{"compound": "Ti2PdAs2", "space_group": "P63/mmc", "method": "r2SCAN", "CIE 1976 lightness": 76, "colour parameter a*": -3, "b* (CIELAB color)": 7, "chroma (C*ab)": 8}
{"compound": "Al5ZnCu6", "space_group": "Immm", "method": "r2SCAN", "CIE 1976 lightness": 88, "colour parameter a*": 0.00, "b* (CIELAB color)": -2, "chroma (C*ab)": 2}
{"compound": "Sc4SiTeSe2", "space_group": "P2/m", "method": "r2SCAN", "CIE 1976 lightness": 67, "colour parameter a*": 1, "b* (CIELAB color)": 9, "chroma (C*ab)": 9}
{"compound": "BaCaAl", "space_group": "I4mm", "method": "r2SCAN", "CIE 1976 lightness": 79, "colour parameter a*": 4, "b* (CIELAB color)": 7, "chroma (C*ab)": 8}
{"compound": "YbCaPBr", "space_group": "R3m", "method": "r²SCAN+rVV10", "CIE 1976 lightness": 52, "colour parameter a*": -1, "b* (CIELAB color)": -7, "chroma (C*ab)": 7}
{"compound": "CoCeSi", "space_group": "P4/nmm", "method": "r2SCAN", "CIE 1976 lightness": 76, "colour parameter a*": 0.00, "b* (CIELAB color)": 8, "chroma (C*ab)": 8}
{"compound": "Ba7Ir12B12", "space_group": "R-3m", "method": "r2SCAN", "CIE 1976 lightness": 71, "colour parameter a*": 0.00, "b* (CIELAB color)": 1, "chroma (C*ab)": 1}
{"compound": "Ag2PtBa3", "space_group": "P2/m", "method": "r2SCAN", "CIE 1976 lightness": 67, "colour parameter a*": 5, "b* (CIELAB color)": 8, "chroma (C*ab)": 9}
{"compound": "MoTi2", "space_group": "C2/m", "method": "r2SCAN", "CIE 1976 lightness": 78, "colour parameter a*": 2, "b* (CIELAB color)": 0.00, "chroma (C*ab)": 2}
{"compound": "Cu2Ni3Si2", "space_group": "R-3m", "method": "r2SCAN", "CIE 1976 lightness": 76, "colour parameter a*": -3, "b* (CIELAB color)": 6, "chroma (C*ab)": 7}
{"compound": "1T-manganese diselenide", "method": "r²SCAN+rVV10", "CIE 1976 lightness": 73, "colour parameter a*": -3, "b* (CIELAB color)": -1, "chroma (C*ab)": 3}
{"compound": "Mg3NiIn3Ge2", "space_group": "P-62m", "method": "r2SCAN", "CIE 1976 lightness": 84, "colour parameter a*": -1, "b* (CIELAB color)": 4, "chroma (C*ab)": 4}
{"compound": "Ag4YCa3", "space_group": "P4/mmm", "method": "r2SCAN", "CIE 1976 lightness": 80, "colour parameter a*": 1, "b* (CIELAB color)": 11, "chroma (C*ab)": 12}
{"compound": "Sn3AuPt4Sr2", "space_group": "P-4m2", "method": "r2SCAN", "CIE 1976 lightness": 77, "colour parameter a*": 1, "b* (CIELAB color)": 3, "chroma (C*ab)": 3}
{"compound": "Al8CoY2", "space_group": "P4/mmm", "method": "r2SCAN", "CIE 1976 lightness": 79, "colour parameter a*": -1, "b* (CIELAB color)": 1, "chroma (C*ab)": 1}
{"compound": "LaY2Mg3Ir3", "space_group": "Amm2", "method": "r2SCAN", "CIE 1976 lightness": 79, "colour parameter a*": 0.00, "b* (CIELAB color)": 0.00, "chroma (C*ab)": 0.00}
{"compound": "Sc4GeAs3", "space_group": "Pm-3m", "method": "r2SCAN", "CIE 1976 lightness": 67, "colour parameter a*": 1, "b* (CIELAB color)": -3, "chroma (C*ab)": 3}
{"compound": "Cu4IrY", "space_group": "F-43m", "method": "r2SCAN", "CIE 1976 lightness": 81, "colour parameter a*": -6, "b* (CIELAB color)": -2, "chroma (C*ab)": 7}
{"compound": "ZrTa2", "space_group": "P63/mmc", "method": "r2SCAN", "CIE 1976 lightness": 81, "colour parameter a*": 1, "b* (CIELAB color)": -2, "chroma (C*ab)": 2}
{"compound": "NbPo2", "space_group": "R3m", "method": "r²SCAN+rVV10", "CIE 1976 lightness": 69, "colour parameter a*": -1, "b* (CIELAB color)": -6, "chroma (C*ab)": 6}
{"compound": "ErPt3Al5", "space_group": "Pnma", "method": "r2SCAN", "CIE 1976 lightness": 79, "colour parameter a*": 4, "b* (CIELAB color)": 10, "chroma (C*ab)": 11}
{"compound": "ZrScCS", "space_group": "P-6m2", "method": "r2SCAN", "CIE 1976 lightness": 71, "colour parameter a*": -3, "b* (CIELAB color)": -4, "chroma (C*ab)": 5}
{"compound": "Nb4TiHf", "space_group": "P-1", "method": "r2SCAN", "CIE 1976 lightness": 80, "colour parameter a*": 4, "b* (CIELAB color)": 4, "chroma (C*ab)": 5}
{"compound": "ZrTeS", "space_group": "R3m", "method": "r²SCAN+rVV10", "CIE 1976 lightness": 69, "colour parameter a*": 7, "b* (CIELAB color)": 18, "chroma (C*ab)": 19}
{"compound": "Ag2In", "space_group": "I4/mmm", "method": "r2SCAN", "CIE 1976 lightness": 86, "colour parameter a*": 1, "b* (CIELAB color)": 0.00, "chroma (C*ab)": 1}
{"compound": "HfPd3", "space_group": "R-3m", "method": "r2SCAN", "CIE 1976 lightness": 79, "colour parameter a*": -1, "b* (CIELAB color)": -3, "chroma (C*ab)": 3}
{"compound": "MgSc2Zr3N6", "space_group": "C2/m", "method": "r2SCAN", "CIE 1976 lightness": 34, "colour parameter a*": 36, "b* (CIELAB color)": -26, "chroma (C*ab)": 44}
{"compound": "C14 Al2Hf", "method": "r2SCAN", "CIE 1976 lightness": 79, "colour parameter a*": -1, "b* (CIELAB color)": 0.00, "chroma (C*ab)": 1}
{"compound": "GaPt2Ca8", "space_group": "C2/m", "method": "r2SCAN", "CIE 1976 lightness": 81, "colour parameter a*": 0.00, "b* (CIELAB color)": 6, "chroma (C*ab)": 6}
{"compound": "AlIr2Y2", "space_group": "C2/c", "method": "r2SCAN", "CIE 1976 lightness": 73, "colour parameter a*": 4, "b* (CIELAB color)": -1, "chroma (C*ab)": 4}
{"compound": "Zn2Ag3Mg4", "space_group": "C2/m", "method": "r2SCAN", "CIE 1976 lightness": 91, "colour parameter a*": -1, "b* (CIELAB color)": 0.00, "chroma (C*ab)": 1}
{"compound": "CuMgSr2", "space_group": "Amm2", "method": "r2SCAN", "CIE 1976 lightness": 87, "colour parameter a*": -4, "b* (CIELAB color)": 8, "chroma (C*ab)": 9}